Calculated properties

Y2ScTc2Si3 (Cmcm); DFT-r2SCAN; cell volume V: 606.7 Å³; number of formula units Z: 4
Sc2NiIn2Sn4 (Cmmm); DFT-PBEsol; cell volume: 388.5 Å³; number of formula units Z: 2
ZnV2O6 (Cmce); DFT-r2SCAN; unit cell volume: 462.2 Å³; number of atoms in the cell: 36; volume per atom: 12.84 Å³
Nb2SnSe6 (P-3m1); r2SCAN+rVV10+SOC; cell volume (Z = 1): 211.5 Å³
ZrTa2C3 (P-3m1); DFT-r2SCAN; unit cell volume: 70.28 Å³; number of atoms in the cell: 6; volume per atom: 11.71 Å³
LiMgAs (F-43m); DFT-PBEsol; volume of the unit cell (12 atoms): 233.2 Å³; volume per atom: 19.43 Å³
Al2BAs3 (P3m1); CHGNet 0.3.0 (machine-learned potential); unit cell volume: 119.1 Å³; number of formula units Z: 1
CoPtGe2 (Pmn21); DFT-PBE; conventional cell volume: 120.9 Å³; number of atoms in the cell: 8; volume per atom: 15.11 Å³
HfTiGe2Si2 (C2); DFT-PBE; cell volume: 194.0 Å³; number of atoms in the cell: 12
rock-salt GdTe; DFT-PBE; volume of the unit cell (8 atoms): 244.9 Å³
AgNb2Te4 (Pm); r2SCAN+rVV10; unit cell volume: 181.2 Å³; number of formula units Z: 1; volume per atom: 25.89 Å³
In2Al3GaAs4Sb2 (P1); r2SCAN+rVV10; unit cell volume: 316.0 Å³; number of atoms in the cell: 12
TlLa2CuSe4 (Cmcm); r2SCAN+rVV10; conventional cell volume: 905.9 Å³; number of atoms in the cell: 32; volume per atom: 28.31 Å³
Ga2Al2SbAs3 (R3m); GFN1-xTB (tight binding); volume of the unit cell (hexagonal axes, 48 atoms): 1148 Å³; volume per atom: 23.92 Å³
Sr2Ga3Al (P-6m2); DFT-r2SCAN; volume of the unit cell: 157.5 Å³; number of formula units Z: 1
PdPtAgZn (I4/mmm); AM05; unit cell volume (Z = 4): 235.0 Å³; volume per atom: 14.69 Å³
Zn4Se2TeS (I-42m); PET-OMAD-S (machine-learned potential); cell volume V: 364.8 Å³; number of formula units Z: 2
NaSrLaWO6 (F-43m); DFT-PBE; unit cell volume: 629.2 Å³; number of formula units Z: 4
MnFeCo2 (P4mm); PET-OMat-S (machine-learned potential); unit cell volume (Z = 1): 41.66 Å³; volume per atom: 10.41 Å³
Mg2Zn2Se3Te (Cm); DFT-HSE06; volume of the unit cell: 421.2 Å³; number of atoms in the cell: 16; volume per atom: 26.33 Å³
CuGaSnSe4 (I-4); DFT-r2SCAN; unit cell volume (14 atoms): 352.1 Å³
BaSrGe2O6 (P4/mmm); MACE-MPA-0 (machine-learned potential); unit cell volume: 120.1 Å³; number of formula units Z: 1
RbAuCl2 (I4/mcm); r2SCAN+rVV10; cell volume: 460.5 Å³; number of atoms in the cell: 16
AuNi2In (F222); DFT-HSE06; unit cell volume: 231.7 Å³; number of formula units Z: 4; volume per atom: 14.48 Å³
LiFe(AsO4)Cl (P21/m); r2SCAN+U; volume of the conventional unit cell: 216.0 Å³; number of formula units Z: 2
Ta2CrMoP4 (P3m1); PET-OMat-S (machine-learned potential); unit cell volume (8 atoms): 117.6 Å³; volume per atom: 14.70 Å³
Y3Mg2Cu7 (R-3m); DFT-r2SCAN; cell volume V (hexagonal axes): 614.2 Å³; number of atoms in the cell: 36
CsCl-type IrAl; r2SCAN-L; conventional cell volume: 27.12 Å³; number of atoms in the cell: 2
CsIr2S4 (Pm); r2SCAN+rVV10; conventional cell volume: 172.2 Å³; number of formula units Z: 1; volume per atom: 24.60 Å³
CsKTeCl4I2 (I-4m2); DFT-PBEsol; unit cell volume: 625.5 Å³; number of atoms in the cell: 18
AlB7N6Sb2 (Pm); PBE+D3(BJ); volume of the unit cell (16 atoms): 208.9 Å³
CsPd4Sb4 (P2/m); r2SCAN+rVV10; unit cell volume (9 atoms): 291.2 Å³